Simulation summary

Task: estimate the r2SCAN result for LiP5 in Pna2_1.
Answer: energy above the convex hull 13 meV per atom, cohesive energy E_c 3.34 eV atom⁻¹ and density ρ 2.32 g/cm3

Q: What does r2SCAN give for alumina (Al2O3) in P2_1/c?
A: The energy above the convex hull is 93 meV per atom, the cohesive energy E_c is 6.36 eV atom⁻¹ and the density ρ is 3.55 g/cm3.
When Al2O3 (corundum, R-3c) is measured, the density is 4 g/cm³ (298 K). When Al2O3 (rhombohedral, R-3c) is measured, the cohesive energy is 6.38 eV per atom (atomization enthalpy at 298 K, thermochemical cycle).

Task: estimate the r²SCAN+rVV10 result for LiAlP2Se6 in C2.
Answer: energy above the convex hull 0.0 meV per atom, cohesive energy E_c 3.47 eV atom⁻¹ and density ρ 4.10 g/cm3

Q: What does r²SCAN+U+rVV10 give for Rb3K3CrBr8 in C2/m?
A: The energy above the convex hull is 40 meV per atom and the density ρ is 3.09 g/cm3.

Task: estimate the r2SCAN result for RbOsNbO6 in Cm.
Answer: energy above the convex hull 21 meV per atom, cohesive energy E_c 5.60 eV atom⁻¹, density ρ 5.61 g/cm3 and formation energy per atom including spin-orbit coupling -2.008 eV atom⁻¹

Q: What does r2SCAN give for Nd3CoAlS7 in P63 (remark: 4f levels left out)?
A: The energy above the convex hull is 12 meV per atom, the density ρ is 4.69 g/cm3 and the M_tot (excl. 4f) is 0.00 μB per formula unit.

Task: estimate the r²SCAN+rVV10 result for C10H6Ag2N10O6 in C2/c.
Answer: energy above the convex hull 545 meV per atom, cohesive energy E_c 4.74 eV atom⁻¹ and density ρ 2.59 g/cm3

Task: estimate the r²SCAN+rVV10 result for PtC4O2N2H10Cl2 in P-1.
Answer: energy above the convex hull 352 meV per atom, cohesive energy E_c 4.03 eV atom⁻¹, density ρ 2.94 g/cm3 and formation energy per atom including spin-orbit coupling -0.300 eV atom⁻¹

Q: What does r²SCAN+rVV10 give for Cs2Hg3Se4 in Ibam?
A: The energy above the convex hull is 0.0 meV per atom, the cohesive energy E_c is 2.38 eV atom⁻¹, the density ρ is 6.81 g/cm3 and the formation energy per atom including spin-orbit coupling is -0.761 eV atom⁻¹.
In the lab, Cs2Hg3Se4 (Ibam) shows a density of 6.83 g/cm³ (orthorhombic, X-ray density).

Task: estimate the r²SCAN+U result for LaTb3Cr4O12 in Pm (remark: 4f levels left out).
Answer: energy above the convex hull 12 meV per atom, density ρ 7.51 g/cm3 and M_tot (excl. 4f) 0.00 μB per formula unit

Q: What does r²SCAN+rVV10 give for RaClF in P4/nmm?
A: The energy above the convex hull is 0.0 meV per atom, the cohesive energy E_c is 4.91 eV atom⁻¹, the density ρ is 6.23 g/cm3 and the formation energy per atom including spin-orbit coupling is -3.619 eV atom⁻¹.

Task: estimate the r²SCAN+rVV10 result for ordered Cs0.5Na0.5MgBi in P4mm.
Answer: energy above the convex hull 30 meV per atom, cohesive energy E_c 2.32 eV atom⁻¹, density ρ 4.85 g/cm3 and formation energy per atom including spin-orbit coupling -0.531 eV atom⁻¹

Q: What does r2SCAN give for Hf2Ni2InSb in Pm?
A: The energy above the convex hull is 20 meV per atom, the cohesive energy E_c is 5.12 eV atom⁻¹, the density ρ is 10.52 g/cm3 and the formation energy per atom including spin-orbit coupling is -0.621 eV atom⁻¹.

Task: estimate the r2SCAN result for 2H-barium nickelate in P6_3/mmc.
Answer: energy above the convex hull 0.0 meV per atom, cohesive energy E_c 5.00 eV atom⁻¹ and density ρ 6.13 g/cm3

Task: estimate the r²SCAN+U result for Na3WF7 in Cm.
Answer: energy above the convex hull 0.0 meV per atom and density ρ 4.35 g/cm3

Q: What does r²SCAN+U+rVV10 give for Fe(CO3)(SO4) in P-1?
A: The energy above the convex hull is 127 meV per atom and the density ρ is 2.85 g/cm3.

Task: estimate the r²SCAN+U+rVV10 result for RbCaMnI5 in C2/c.
Answer: energy above the convex hull 57 meV per atom, density ρ 3.89 g/cm3 and formation energy per atom including spin-orbit coupling -1.382 eV atom⁻¹

Task: estimate the r²SCAN+U+rVV10 result for Ti3SBr4Cl3 in P3.
Answer: energy above the convex hull 16 meV per atom and density ρ 3.62 g/cm3

Q: What does r2SCAN give for HgPdP2O7 in C2/c?
A: The energy above the convex hull is 0.0 meV per atom, the cohesive energy E_c is 4.52 eV atom⁻¹, the density ρ is 5.22 g/cm3 and the formation energy per atom including spin-orbit coupling is -1.676 eV atom⁻¹.

Task: estimate the r²SCAN+rVV10 result for K2TiSb2Se6 in C2/m.
Answer: energy above the convex hull 15 meV per atom, cohesive energy E_c 3.53 eV atom⁻¹, density ρ 4.42 g/cm3 and formation energy per atom including spin-orbit coupling -0.927 eV atom⁻¹

Task: estimate the r2SCAN result for KNa2SnF8 in P2/m.
Answer: energy above the convex hull 21 meV per atom, cohesive energy E_c 3.81 eV atom⁻¹, density ρ 3.15 g/cm3 and formation energy per atom including spin-orbit coupling -2.700 eV atom⁻¹

Q: What does r2SCAN give for leucophane (NaCaBeSi2O6F)?
A: The energy above the convex hull is 0.0 meV per atom, the cohesive energy E_c is 6.00 eV atom⁻¹ and the density ρ is 2.98 g/cm3.
When it is measured, the density is 3 g/cm³ (leucophanite).

Task: estimate the r²SCAN+rVV10 result for Rb3Sm2AcTe6 in C2/m (remark: 4f levels left out).
Answer: energy above the convex hull 7 meV per atom, density ρ 5.41 g/cm3 and formation energy per atom including spin-orbit coupling -1.676 eV atom⁻¹

Task: estimate the r2SCAN result for Ca2Mg(CO3)3 in P31c.
Answer: energy above the convex hull 12 meV per atom, cohesive energy E_c 5.97 eV atom⁻¹ and density ρ 2.80 g/cm3